compound	symmetry	case	theory	result
ScBiS3	Pnma, orthorhombic	temperature: 300	r2SCAN+rVV10	κL,c(300 K) from DFT (r2SCAN) + phonon BTE 1.35 W/(m K)
PtGeO4	P2/m, monoclinic	temperature: 300	r²SCAN	κL,c(300 K) from DFT (r2SCAN) + phonon BTE 25.87 W/(m K)
BaKP	Pnma, orthorhombic	temperature: 300	r2SCAN+rVV10	κL,c(300 K) from DFT (r2SCAN) + phonon BTE 1.17 W/(m K)
zircon-type tantalum borate	-	temperature: 300	r²SCAN	κL,c(300 K) from DFT (r2SCAN) + phonon BTE 52.00 W/(m K); ratio of lattice thermal conductivity to coefficient of linear thermal expansion at 300 K (r2SCAN) 15.03 MW/m
PtSr2As2	Cmc2_1, orthorhombic	temperature: 300	r2SCAN+rVV10	κL,c(300 K) from DFT (r2SCAN) + phonon BTE 1.78 W/(m K)
CuNi4Ti4ScGe5	Imm2, orthorhombic	temperature: 300	r²SCAN	κL,c(300 K) from DFT (r2SCAN) + phonon BTE 10.99 W/(m K); r2SCAN isotope effect P = (κ_pure − κ_nat)/κ_nat on the lattice thermal conductivity at 300 K 7.9 %
Be4MgS5	I-4, tetragonal	temperature: 300	r2SCAN+rVV10	κL,c(300 K) from DFT (r2SCAN) + phonon BTE 33.86 W/(m K)
K2PtS2	Immm	temperature: 300	r2SCAN+rVV10	κL,c(300 K) from DFT (r2SCAN) + phonon BTE 2.19 W/(m K)